With DFT (r2SCAN), we obtain for tetragonal Ba$_{2}$MgSi$_{2}$O$_{7}$ (space group P$\bar{4}$2$_{1}$m) (at 600 K) a 50% thermal conductivity accumulation frequency at 100 nm grain size of 58 1/cm and a 90% thermal conductivity accumulation frequency at 100 nm grain size of 478 1/cm.
Calculations on AgZn2InS4 (space group I-42m) (at 300 K) with DFT (r2SCAN) yield a 50% thermal conductivity accumulation frequency at 100 nm grain size of 56 1/cm and a 90% thermal conductivity accumulation frequency at 100 nm grain size of 129 1/cm.
With DFT (r2SCAN), we obtain for Ca2PbSi3O9 (space group P-1) (at 300 K) a 50% thermal conductivity accumulation frequency at 100 nm grain size of 58 1/cm and a 90% thermal conductivity accumulation frequency at 100 nm grain size of 296 1/cm.
With DFT (r2SCAN), we obtain for half-Heusler NbRuSb (space group F$\bar{4}$3m) (at 300 K) a 50% thermal conductivity accumulation frequency at 100 nm grain size of 107 1/cm and a 90% thermal conductivity accumulation frequency at 100 nm grain size of 199 1/cm.
With r2SCAN+rVV10, we obtain for 2H-LaBr2 (space group P63/mmc) (at 300 K) a 50% thermal conductivity accumulation frequency at 100 nm grain size of 50 1/cm and a 90% thermal conductivity accumulation frequency at 100 nm grain size of 97 1/cm.
With r2SCAN+U, we obtain for Ni3(BO3)2 (space group Pnnm) (at 600 K) a 50% thermal conductivity accumulation frequency at 100 nm grain size of 103 1/cm and a 90% thermal conductivity accumulation frequency at 100 nm grain size of 250 1/cm.
Calculations on Cs2MnSnTe4 (space group Fddd) (at 300 K) with r2SCAN+rVV10 yield a 50% thermal conductivity accumulation frequency at 100 nm grain size of 30 1/cm and a 90% thermal conductivity accumulation frequency at 100 nm grain size of 180 1/cm.
Calculations on LuNbO4 (space group P2/c) (at 300 K) with DFT (r2SCAN) yield a 50% thermal conductivity accumulation frequency at 100 nm grain size of 86 1/cm and a 90% thermal conductivity accumulation frequency at 100 nm grain size of 365 1/cm.